First-principles data

1. hexagonal HoHS (space group P-6m2): r2SCAN average volume per atom 14.8 Å3/atom
2. Al0.68Mg0.32O1.025N0.21 glass: r2SCAN+rVV10 (remark: a learned potential made the glass) density ρ 2.970 g/cm³, modulus of elasticity in tension 145.616 GPa, average cation CN 4.335, mean bond distance 1.887 Å, energy of formation from the elements -2.785 eV atom⁻¹
3. monoclinic V3SSe5 (space group Cm): rev-vdW-DF2 magnetization M 0.27 μB/atom
4. monoclinic BiCaSr2O6 (space group P21/c): r2SCAN first-neighbor distance r(Bi–O) 2.09 Å, first-neighbor distance r(Ca–O) 2.29 Å, first-neighbor distance r(Sr–O) 2.51 Å
5. hexagonal Ni3Co (space group P63/mmc): r2SCAN CIE 1976 lightness 88, CIE 1976 a* coordinate -2, yellowness (b*) 3, CIELAB chroma C* 3
6. rhombohedral InBi3Te4 (space group R-3m): r2SCAN+rVV10 magnetization M 0.00 μB/atom
7. tetragonal Al2InSc5 (space group I4/mcm): r2SCAN occupation n_3p per Al atom 2.7, centroid of the occupied Al 3p PDOS (E_F = 0) -1.85 eV
8. cubic MgPd (110)/cubic YNiBi (110) junction: r2SCAN+rVV10 shortest film–substrate distance 2.68 Å, interface dipole Δ 0.56 eV
9. NaCl-type mercury(II) selenide: r2SCAN bare intraband plasma frequency ħω_p 5.17 eV, lowest plasmon energy 10.19 eV, absorptance averaged over the solar spectrum in the opaque limit 51 %, luminous transmittance of a 10 nm thick film 27 %, mean interband ε″ (800–2500 nm) 1.4
10. vertical ZrS2/SnSe2 heterostructure of monolayers: r2SCAN+rVV10 with HSE06 band edges conduction-band edge of the top layer above that of the bottom layer 0.073 eV
11. triclinic Cr3As2O8 (space group P-1): r2SCAN (remark: not the ground state) magnetization M 0.92 μB/atom
12. monoclinic NiBa2As2 (space group C2/m): r2SCAN+rVV10 real part ε_1 of the complex permittivity for 633 nm light 3.0, absorptive part ε_2 of the complex permittivity for 633 nm light 12
13. orthorhombic Al2InYO6 (space group Pmn21): HSE06 bulk modulus calculated with the HSE06 hybrid functional 215 GPa, G_HSE06 119 GPa, HSE06 Young's modulus 302 GPa
14. tetragonal Al2InNi3 (space group P4/mmm): PBEsol density of states N(E) averaged over approximately E_F ± 0.2 eV 0.370 states/eV per atom, Hill-averaged shear modulus G_H 69.04 GPa, E_VRH 180.7 GPa, C11 212.3 GPa, C12 140.5 GPa, C13 119.0 GPa
15. tetragonal MoNbMnO6 (space group P42nm): r2SCAN+U and HSE06 (remark: signs depend on the cell's orientation) piezoelectric stress coefficient e15 4.16 C m⁻², piezoelectric stress coefficient e31 -0.29 C m⁻², piezoelectric stress coefficient e33 0.59 C m⁻²
16. monoclinic RbBS3 (space group P21/c), Cl-for-S substitution (Cl_S), 4e site at (0.06, 0.7, 0.87), most favorable growth conditions for the defect: r2SCAN with HSE06 band edges (remark: further charges may be stable) defect formation energy with E_F halfway between the VBM and CBM 1.62 eV
17. 33R-carborundum (space group R3m), calculated at 300 K: r2SCAN median mean free path of heat-carrying phonons 520 nm, κ-weighted median phonon speed 7.0 km/s, median lifetime of the phonons responsible for heat conduction 64 ps
18. orthorhombic InZn2AgSr (space group Imm2): r2SCAN density of states at the Fermi level 0.49 per eV per atom
19. monoclinic Pb4At7I (space group Cm): rVV10 ΔE_f -0.73 eV atom⁻¹
20. orthorhombic AgAsS (space group Pnma): r2SCAN electron DOS effective mass 0.68 m_0, effective DOS N_c (T = 300 K) 1.4e+19 per cm³, ΔE to next CB 0.09 eV, hole mass 0.27 m_0, hole density-of-states effective mass 0.41 m_0, N_v at 300 K 6.6e+18 per cm³
21. HgW2Te4 (space group R-3m): r2SCAN+rVV10 G 24 GPa, modulus of elasticity in tension 59 GPa
22. rhombohedral InZn4As3 (space group R-3m), holes: HSE06 + SOC Seebeck coefficient S at T = 600 K and doping concentration 1e+18 cm⁻³ -13 μV K⁻¹, Seebeck coefficient S at T = 600 K and doping concentration 1e+19 cm⁻³ -12 μV K⁻¹, Seebeck coefficient S at T = 600 K and doping concentration 1e+20 cm⁻³ -11 μV K⁻¹
23. orthorhombic WIn2O6 (space group Pnnm): r2SCAN bulk modulus B_0 121 GPa
24. Sr2BN2Cl (space group Pnma): r2SCAN+U ΔSCF, scaled to measurement estimated energy of the first Ce³⁺ 4f–5d absorption band 3.05 eV